DFT results

crystal & space group & case & theory & remark & result \\
\hline
Sr$_3$BaS$_4$ & Cmmm & - & PBEsol & - & hole mass (harmonic mean over directions) 0.515 m_e; shear modulus (Hill average) 31.73 GPa; Young's modulus (Hill average) 78.89 GPa; Poisson's ratio (Hill average) 0.243; longitudinal speed of sound in a polycrystal 4.877 km/s; transverse speed of sound in a polycrystal 2.840 km/s \\
TiN(001) on top of SrHfO$_3$(001) & - & - & r²SCAN+rVV10 & this method failed a lab check: a work of adhesion's change between two substrates & work of separation 1.08 J/m²; work of adhesion (at most twice the metal's surface energy) 1.08 J/m²; contact angle 113 degrees \\
Rb$_2$TeSe & Pnma & - & r²SCAN+rVV10 & - & energy above hull 0.0 meV/atom; cohesive energy 2.80 eV/atom; density 4.19 g/cm³; formation energy with spin-orbit coupling -1.080 eV/atom \\
MnCoCuO$_4$ & P4$_1$22 & - & r²SCAN+U shifted to the HSE06 gap & - & calculated onset above band gap 0.30 eV; onset of direct absorption at 10 per μm 1.39 eV; direct absorption at 589 nm 57 per μm; efficiency of an ideal solar cell 0.5 μm thick by direct absorption 23.8 % \\
Be$_2$MgP$_2$ & P-3m1 & - & HSE06 & - & calculated band gap 1.28 eV \\
HfSrO$_3$ & R-3c & Sr$_{Hf}^{0}$, 40 atoms/cell & PBEsol & - & net spin moment of the cell 1.991 μB; largest spin moment on one atom 0.223 μB \\
AlLa$_6$Si$_2$ & Immm & - & r2SCAN & - & width of hyperbolic range 0.00 eV; mean interband ε2 from 800 to 2500 nm 40 \\
Hf$_2$Cu$_2$O$_5$ & P-1 & - & r2SCAN & - & calculated band gap 0.80 eV \\
Co$_3$YO$_6$ & C2/m & - & r²SCAN+U & - & rms displacement at 298 K (O, a) 0.062 Å; rms displacement at 298 K (O, b) 0.062 Å; rms displacement at 298 K (O, c) 0.066 Å \\
V$_2$WB$_6$ & P6/mmm & - & PBEsol & - & elastic constant C33 494.1 GPa; elastic constant C44 205.3 GPa; Poisson's ratio (Hill average) 0.220; longitudinal speed of sound in a polycrystal 8.674 km/s; transverse speed of sound in a polycrystal 5.200 km/s; elastic Debye temperature 855.2 K \\
FeBeGe$_2$O$_6$ & C2/c & - & r²SCAN+U & - & electron density of states mass 0.41 m_e; effective density of conduction states at 300 K 6.5e+18 per cm³; distance to the next conduction band of its spin 1.12 eV; hole density of states mass 18 m_e; effective density of valence states at 300 K 1.9e+21 per cm³; distance to the next valence band of its spin 1.16 eV \\
K$_2$Se(110) [Fm-3m] grown on Ba$_2$ZnBi$_2$(011) [Ibam] & - & - & r²SCAN+rVV10 with HSE06 band edges & - & valence offset (film less substrate) -2.78 eV; conduction offset (film less substrate) 0.15 eV \\
HfGeS2 & R-3m & on the lattice of HfSnS2 & PBEsol & - & resistivity times mean free path, ρλ (in the basal plane) 12.00 10⁻¹⁶ Ω m²; resistivity times mean free path, ρλ (along c) 22.29 10⁻¹⁶ Ω m² \\
NiMoTiHf & F-43m & - & HSE06 & - & volume 15.6 Å³ per atom \\
SnCuY$_3$Se$_7$ & P6$_3$ & - & r2SCAN & - & elastic constant (C11) 96.7 GPa; elastic constant (C12) 38.9 GPa; elastic constant (C13) 39.6 GPa; elastic constant (C33) 65.6 GPa; elastic constant (C44) 25.2 GPa \\
La$_4$As$_2$O$_4$S$_5$ & P1 & - & r2SCAN & - & static dielectric constant 17.7 \\
UCdSr$_2$O$_6$ & P2$_1$/c & p-type transport & r²SCAN+SOC & - & Seebeck coefficient at 900 K (doping 1e+18 per cm³) 795 μV/K; Seebeck coefficient at 900 K (doping 1e+19 per cm³) 596 μV/K; Seebeck coefficient at 900 K (doping 1e+20 per cm³) 398 μV/K; Seebeck coefficient at 900 K (doping 1e+21 per cm³) 201 μV/K \\
Cu5PS4Cl2 & Amm2 & - & r2SCAN & - & electron density of states mass 0.55 m_e; effective density of conduction states at 300 K 1e+19 per cm³; distance to the next conduction band 0.51 eV; hole mass 2.1 m_e; hole density of states mass 5.0 m_e; effective density of valence states at 300 K 2.8e+20 per cm³ \\
Ba$_7$Br$_2$Cl$_{12}$ & P-6 & - & r²SCAN+rVV10 & - & bulk over shear modulus 2.68; longitudinal sound speed 3.60 km/s; transverse sound speed 1.79 km/s; mean sound speed 2.01 km/s; Debye temperature 193 K; minimum lattice thermal conductivity 0.41 W/(m K) \\
TlBF$_4$(101) slab & Pnma & top layer Tl, then 2 F, from the bulk band edges & HSE06 & - & surface ionization energy 7.95 eV \\
Pd5Al3 & Pbam & (100) surface, ending in Pd over Al & r2SCAN & - & work function 4.46 eV \\
CrErO$_4$ & I4$_1$22 & - & r²SCAN+U & - & quadrupole coupling size (O) 2.60 MHz; highest NQR line (O) 0.690 MHz \\
Sn$_2$AlMg$_3$ & Cmmm & - & r2SCAN & - & calculated band gap with spin-orbit coupling 0.00 eV \\
GaB$_3$N$_3$P & R3m & - & GFN1-xTB (tight binding) & - & lowest optical phonon at the zone centre (negative if imaginary) 123.1 cm⁻¹ \\